First-principles data

orthorhombic LiLa2HfS5 (Cmc2_1, #36) was studied in DFT (r2SCAN), where its E_hull equals 41 meV/atom, its energy of cohesion equals 5.52 eV/atom, its electronic DOS g(E_F) equals 0.19 per eV per atom, its unenhanced Sommerfeld coefficient γ equals 4.05 mJ/(mol K²), its density ρ equals 5.39 g/cm3 and its ΔE_f with SOC equals -2.124 eV/atom.
tetragonal RhPt (I4_1/amd, #141) was studied in DFT (r2SCAN), where its E_hull equals 0.0 meV/atom, its energy of cohesion equals 5.59 eV/atom, its electronic DOS g(E_F) equals 1.57 per eV per atom, its unenhanced Sommerfeld coefficient γ equals 7.40 mJ/(mol K²), its density ρ equals 17.07 g/cm3 and its ΔE_f with SOC equals -0.036 eV/atom.
monoclinic Sr3Mg7Ga4 (C2/m, #12) was studied in DFT (r2SCAN), where its E_hull equals 18 meV/atom, its energy of cohesion equals 2.34 eV/atom, its electronic DOS g(E_F) equals 0.45 per eV per atom, its unenhanced Sommerfeld coefficient γ equals 15.0 mJ/(mol K²) and its density ρ equals 3.36 g/cm3.
monoclinic Ba4RhSn (C2/c, #15) was studied in DFT (r2SCAN), where its E_hull equals 61 meV/atom, its energy of cohesion equals 3.24 eV/atom, its electronic DOS g(E_F) equals 0.37 per eV per atom, its unenhanced Sommerfeld coefficient γ equals 5.28 mJ/(mol K²), its density ρ equals 5.29 g/cm3 and its ΔE_f with SOC equals -0.436 eV/atom.
monoclinic Na2InPuTe4 (P2/m, #10) was studied in r²SCAN+rVV10, where its E_hull equals 43 meV/atom, its energy of cohesion equals 3.33 eV/atom, its electronic DOS g(E_F) equals 0.12 per eV per atom, its unenhanced Sommerfeld coefficient γ equals 2.32 mJ/(mol K²), its density ρ equals 6.09 g/cm3 and its ΔE_f with SOC equals -0.992 eV/atom.
tetragonal Sc4Mn3Al16 (P4/mmm, #123) was studied in DFT (r2SCAN), where its E_hull equals 101 meV/atom, its energy of cohesion equals 3.95 eV/atom, its electronic DOS g(E_F) equals 0.36 per eV per atom, its unenhanced Sommerfeld coefficient γ equals 19.8 mJ/(mol K²) and its density ρ equals 3.29 g/cm3.
monoclinic Ba2Sn4Bi5 (C2/m, #12) was studied in r²SCAN+rVV10, where its E_hull equals 134 meV/atom, its energy of cohesion equals 3.13 eV/atom, its electronic DOS g(E_F) equals 0.48 per eV per atom, its unenhanced Sommerfeld coefficient γ equals 12.5 mJ/(mol K²), its density ρ equals 7.83 g/cm3 and its ΔE_f with SOC equals -0.312 eV/atom.
Within DFT (r2SCAN), orthorhombic Sc2Pd5Ga (Pbam, #55) is found to have an E_hull of 0.0 meV/atom, an energy of cohesion of 4.81 eV/atom, an electronic DOS g(E_F) of 0.63 per eV per atom, an unenhanced Sommerfeld coefficient γ of 11.92 mJ/(mol K²) and a density ρ of 9.12 g/cm3.
orthorhombic SrRh2Al3 (Cmcm, #63) was studied in DFT (r2SCAN), where its E_hull equals 41 meV/atom, its energy of cohesion equals 4.73 eV/atom, its electronic DOS g(E_F) equals 0.36 per eV per atom, its unenhanced Sommerfeld coefficient γ equals 5.04 mJ/(mol K²) and its density ρ equals 5.48 g/cm3.
tetragonal PdPt2Zn4 (I4/mmm, #139) was studied in DFT (r2SCAN), where its E_hull equals 40 meV/atom, its energy of cohesion equals 3.59 eV/atom, its electronic DOS g(E_F) equals 0.23 per eV per atom, its unenhanced Sommerfeld coefficient γ equals 3.85 mJ/(mol K²), its density ρ equals 11.65 g/cm3 and its ΔE_f with SOC equals -0.517 eV/atom.
Within DFT (r2SCAN), tetragonal YThPd6 (P4/mmm, #123) is found to have an E_hull of 0.0 meV/atom, an energy of cohesion of 5.29 eV/atom, an electronic DOS g(E_F) of 0.15 per eV per atom, an unenhanced Sommerfeld coefficient γ of 2.80 mJ/(mol K²), a density ρ of 11.23 g/cm3 and a ΔE_f with SOC of -0.957 eV/atom.
monoclinic Fe4NiPt3 (C2/m, #12) was studied in DFT (r2SCAN), where its E_hull equals 8 meV/atom, its energy of cohesion equals 5.33 eV/atom, its electronic DOS g(E_F) equals 0.55 per eV per atom, its unenhanced Sommerfeld coefficient γ equals 10.32 mJ/(mol K²), its density ρ equals 13.55 g/cm3 and its ΔE_f with SOC equals -0.275 eV/atom.